## AuInO2 (R-3m)
r2SCAN shifted to the HSE06 gap results
refractive index in the long-wavelength limit: 2.29
high-frequency dielectric constant: 5.26
589 nm refractive index: 2.40
birefringence Δn at long wavelengths: 0.185
birefringence Δn at 589 nm: 0.250
direct absorption onset at α = 1 μm⁻¹: 3.30 eV

## FeN2F2 (C2/m, monoclinic)
r2SCAN+rVV10 results
elastic tensor component C44: 2.7 GPa
elastic tensor component C55: 3.1 GPa
elastic tensor component C66: 21.7 GPa
elastic tensor component C15: 0.7 GPa
elastic tensor component C25: -0.1 GPa
elastic tensor component C35: -2.3 GPa

## Ba2YVO6 (barium yttrium vanadium oxide) (Fm-3m, cubic)
HSE06 results
computed energy gap: 2.8 eV

## RbLi2SbSe4 (I-42m, tetragonal)
B3LYP+SOC results
computed widest gap in the density of states around EF: 2.655 eV
computed E_LUMO − E_HOMO: 2.655 eV

## Rb4YI7 (C2/m)
r2SCAN+rVV10 results
average Bader volume per Rb atom: 30.9 Å3
average Bader volume per Y atom: 15.7 Å3
average Bader volume per I atom: 57.5 Å3

## CuPt-ordered InAs0.5P0.5, substitutional O on the P site
r2SCAN+rVV10 with HSE06 band edges results
number of unpaired electrons per defect of charge +1: 0.00
number of unpaired electrons per defect of charge 0: 1

## V2GaC (vanadium gallium carbide) (P6_3/mmc, hexagonal), substitutional Y on the vanadium site, doped with 6.25% yttrium
MVS results
DOS near EF (about ±0.4 eV): 0.528 states/eV per atom

## SnIrS4 (tin iridium sulfide) (P2/m, monoclinic)
r2SCAN+rVV10 results
remark: metallic, and in good metals electrons carry most of the heat
ratio of bulk to shear moduli (K/G): 2.41
speed of sound (longitudinal): 3.78 km/s
transverse speed of sound: 1.95 km/s
average acoustic velocity: 2.19 km/s
TD: 238 K
κL,min: 0.57 W/(m·K)

## C14H11Cl2NO (Cc, monoclinic)
r2SCAN+rVV10 results
electron effective mass along c: 4.6 mₑ
conduction-band effective mass along b: 11 mₑ

## SbTeSe4 (P2/m)
r2SCAN+rVV10 results
number of 4p electrons per selenium atom in filled states: 4.4
mean energy of the filled selenium 4p states measured from the Fermi level: -2.82 eV

## intermetallic Mn2Rh4Ir3 (C2/m, monoclinic)
r2SCAN results
principal EFG component Vzz at the Mn site: -0.54 ×10²¹ V/m²
magnitude of the Mn quadrupole coupling constant: 4.29 MHz
highest nuclear quadrupole resonance frequency of manganese: 1.28 MHz

## intermetallic YIrGaAl4 (P4/mmm, tetragonal)
r2SCAN results
principal EFG component Vzz at the Al site: 4.97 ×10²¹ V/m²
(Vxx − Vyy)/Vzz at the Al site: 0.63
magnitude of the Al quadrupole coupling constant: 17.6 MHz
highest nuclear quadrupole resonance frequency of aluminum: 4.95 MHz

## MgCd2MnTe4 (magnesium cadmium manganese telluride) (Pmm2, orthorhombic)
r2SCAN+rVV10 results
total magnetic moment per atom: 0.0 μ_B/atom

## intermetallic Ti5Co4Cu (P4/mmm, tetragonal)
r2SCAN results
logarithmic volume derivative of the magnetic moment: 1.93
bulk modulus B: 155 GPa

## intermetallic NbRu5 (P-62m, hexagonal)
PBEsol results
remark: without LO-TO splitting
highest phonon wavenumber at q = 0 (without LO–TO splitting): 233 cm⁻¹

## B4AsP3 (Cm, monoclinic)
PET-OMAD-S (machine-learned potential) results
bulk modulus B0: 153 GPa

## BeZn3S2Se2 (Cmm2), -1% biaxial strain in the (001) plane
r2SCAN results
energy relative to the unstrained structure: 1.295 meV per atom
direction-averaged in-plane stress σip (positive for tension): -1.068 GPa

## intermetallic LaScCu10 (Pmmm, orthorhombic)
r2SCAN results
Im ε_inter at ħω = 3 eV: 12
Im ε_inter at ħω = 5 eV: 6.3

## KBiGeO4 (P2_1/m, monoclinic)
r2SCAN results
formation energy from the elements: -1.7 eV/atom

## AgCuZnSiSe4 (I-4)
PET-OMAD-S (machine-learned potential) results
lowest Γ-point phonon frequency excluding acoustic modes (imaginary reported as negative): 48.97 cm⁻¹

## CsBrF6 (R-3m, rhombohedral), (11-20) surface, d_slab = 5.8 Å
r2SCAN results
E_vac − E_VBM: 8.3 eV

## BaAu2GeSe2S2 (C2, monoclinic)
r2SCAN+rVV10 results
mean atomic volume: 26 Å³/atom

## MnTiF6 (manganese titanium fluoride) (R-3, rhombohedral)
r2SCAN results
lowest Γ-point phonon frequency excluding acoustic modes (imaginary reported as negative): 92.25 cm⁻¹

## SrNbO2N (Ima2, orthorhombic)
r2SCAN with spin–orbit coupling results
remark: The undoped crystal's own electrons and holes change the coefficient by 10 μV/K or more up to 10¹⁹ per cm³ at 900 K, and the second set's often at heavier doping and lower temperature too. Those values hang on the gap, and on giving electrons and holes the same relaxation time. r2SCAN usually makes a gap too narrow. HSE06 gives these bands a gap of 1.37 eV
thermoelectric power of the undoped crystal at 600 K: -178 μV K⁻¹
thermoelectric power of the undoped crystal at 900 K: -131 μV K⁻¹

## Na3Ho2ScSe6 (sodium holmium scandium selenide) (C2/m, monoclinic)
r2SCAN+rVV10 results
average electron effective mass: 0.60 mₑ

## beta-V2N (P-31m)
r2SCAN results
intrinsic resistivity at 300 K: 37 μΩ cm

## HP2-SiS2 (P2_1/c, monoclinic), substitutional B on the Si site, crystallographic site 4e, x/a = 0.06, y/b = 0.14, z/c = 0.34
HSE06 results
charge-state transition level (0/-1) referenced to the VBM: 1.03 eV
charge-state transition level (0/-1) under the CBM: 2.83 eV

## intermetallic TaPd2 (Immm, orthorhombic)
r2SCAN results
average interband ε₂ between 800 and 2500 nm: 22

## Zn2In2S5 (zinc indium sulfide) (R3m, rhombohedral), two-dimensional (2D) nanosheet, 1 layer thick
PBEsol+D3 results
remark: doubtful: it includes the strain energy of another functional's geometry
formation energy from the elements: -0.6 eV/atom

## intermetallic Hf2GaAl6 (C2/m, monoclinic)
r2SCAN results
Im ε_inter at ħω = 0.5 eV: 50
Im ε_inter at ħω = 0.75 eV: 47
Im ε_inter at ħω = 1 eV: 46
Im ε_inter at ħω = 1.25 eV: 45
Im ε_inter at ħω = 1.5 eV: 37
Im ε_inter at ħω = 2 eV: 32

## TlCuCrS3 (P21/m)
HSE06 results
computed energy gap: 0.0 eV

## intermetallic BaAg2Al (R-3m, rhombohedral), constrained to the BaCu2Al lattice
PBEsol results
intrinsic resistivity at 300 K: 16 μΩ cm